DFT results

Calculations on Ag2Se in Fm-3m, no. 225 with DFT-PBEsol yield a cell volume of 249.8 Å³ and a number of atoms in the cell of 12. With rVV10, we obtain for In2Bi2S5 in P-3m1 a unit cell volume of 228.5 Å³ and a number of atoms in the cell of 9. With DFT-r2SCAN, we obtain for Nd3FeSn in Pm-3m, no. 221 (remark: doubtful) a cell volume V of 135.5 Å³, a number of formula units Z of 1 and a volume per atom of 27.11 Å³. With Stillinger-Weber (force field), we obtain for HgZnSSe in Cm, no. 8 a cell volume of 381.3 Å³ and a number of formula units Z of 4. Calculations on HfSe in P-6m2, no. 187 with DFT-r2SCAN yield a conventional cell volume (Z = 1) of 38.66 Å³ and a volume per atom of 19.33 Å³. With rev-vdW-DF2, we obtain for W in Im-3m a cell volume V (2 atoms) of 31.82 Å³ and a volume per atom of 15.91 Å³. Calculations on Hg2SeO2F2 in P2/c, no. 13 with r²SCAN+rVV10 yield a cell volume of 242.5 Å³, a number of atoms in the cell of 14 and a volume per atom of 17.32 Å³. Calculations on Cs2CP2 in C2/m, no. 12 with DFT-r2SCAN yield a unit cell volume of 378.8 Å³, a number of atoms in the cell of 10 and a volume per atom of 37.88 Å³. Calculations on LiBaAgSnS4 in I-4, no. 82 with r²SCAN+rVV10 yield a volume of the unit cell of 384.3 Å³ and a number of formula units Z of 2. Calculations on Rb2MgSiS4 in Fddd with DFT-HSE06 yield a conventional cell volume (64 atoms) of 1907 Å³. With DFT-PBEsol, we obtain for ordered Sn0.5Ge0.25Si0.25 in R-3m, no. 166 a unit cell volume (hexagonal axes) of 665.7 Å³ and a number of atoms in the cell of 24. Calculations on RhSCl in R-3m, no. 166 with DFT-r2SCAN yield a unit cell volume (hexagonal axes, Z = 6) of 355.0 Å³. Calculations on Ti2CoCuSb2 in R3m, no. 160 with MACE-MPA-0 (machine-learned potential) yield a unit cell volume (hexagonal axes) of 315.7 Å³ and a number of atoms in the cell of 18. Calculations on Li2Tl2Se3S in C2, no. 5 with r²SCAN+rVV10 yield a unit cell volume of 413.6 Å³ and a number of atoms in the cell of 16. Calculations on KLaSn2O6 in P4/mmm, no. 123 with MACE-MPA-0 (machine-learned potential) yield a cell volume V (Z = 1) of 138.2 Å³. Calculations on SrCa3(CO3)4 in R32, no. 155 with DFT-r2SCAN yield a volume of the conventional unit cell (hexagonal axes) of 780.6 Å³ and a number of formula units Z of 3.